Computed values

[r2SCAN] CaCo2B2N [I4/mmm, #139]: conventional cell volume = 124.2 Å³, number of atoms in the cell = 12
[MACE-MPA-0 (machine-learned potential)] ScVAl2 [Pmmm, #47]: unit cell volume = 66.59 Å³, number of formula units Z = 1
[r2SCAN] Pd23Pt6Sb [I4/mmm, #139]: volume of the conventional unit cell (Z = 2) = 946.2 Å³
[LDA] V3B2 [P4/mbm, #127]: unit cell volume = 93.80 Å³, number of atoms in the cell = 10, volume per atom = 9.380 Å³
[r2SCAN] Li4PrZnSb3 [R3m, #160]: unit-cell volume (hexagonal axes) = 618.0 Å³, number of atoms in the cell = 27
[r²SCAN+D4] Al5N2P2As [Imm2, #44]: unit cell volume (Z = 2) = 318.3 Å³, volume per atom = 15.91 Å³
[r2SCAN] Ta2VTe4 [C2/m, #12]: volume of the unit cell = 339.5 Å³, number of formula units Z = 2
[HSE12] Nb2MnRu [Fm-3m]: volume of the unit cell (Z = 4) = 238.4 Å³
[r2SCAN] TlCr3Se5 [C2/m, #12]: cell volume = 806.4 Å³, number of formula units Z = 4
[r2SCAN] Ba2RhCuAs2 [Pmmn, #59]: unit cell volume (Z = 2) = 302.4 Å³, volume per atom = 25.20 Å³
[HSE06] RbNbSe2 [P63/mmc]: unit-cell volume = 189.6 Å³, number of formula units Z = 2
[PW91] Hf4CN2 [Cmme, #67]: unit cell volume = 385.2 Å³, number of formula units Z = 4